Formula	Functional	Result
hexagonal boron nitride (0001) covered by cubic barium sulfide (100)	r2SCAN+rVV10 with HSE06 band edges	valence band offset (BaS relative to BN) 1.94 eV; conduction band offset (BaS relative to BN) -0.517 eV
Pnma CaSnO3(100) on F-43m GaP(110)	r2SCAN+rVV10 with HSE06 band edges	valence band offset (CaSnO3 relative to GaP) -3.52 eV; conduction band offset (CaSnO3 relative to GaP) -1.52 eV